First-principles data

DFT-HSE06 predicts that KMgP in P4/nmm has a cell volume V (Z = 2) of 149.6 Å³.

DFT-HSE06 predicts that Sc₄Au₆CuAg in I4mm has a cell volume V of 433.3 Å³ and a number of formula units Z of 2.

r2SCAN+rVV10 gives Na₃CuSeCl₂ in R3̄m a cell volume V (hexagonal axes) of 882.0 Å³ and a number of atoms in the cell of 42.

PET-MAD-S 1.6 (machine-learned potential) predicts that Sr₂AgO₂Br in R3̄m has a cell volume V (hexagonal axes) of 417.3 Å³, a number of formula units Z of 3 and a volume per atom of 23.18 Å³.

DFT-r2SCAN predicts that Ti₂PdZn₂ in Cmmm has a cell volume V of 151.6 Å³ and a number of atoms in the cell of 10.

DFT (LDA) gives MgCdHg₃ZnTe₆ in P1 a cell volume V of 385.5 Å³ and a number of formula units Z of 1.

PET-OMat-S (machine-learned potential) predicts that half-Heusler LuPdBi in F4̄3m has a cell volume V of 295.0 Å³ and a number of formula units Z of 4.

DFT-PBE predicts that B2 CoFe has a cell volume V of 22.96 Å³ and a number of formula units Z of 1.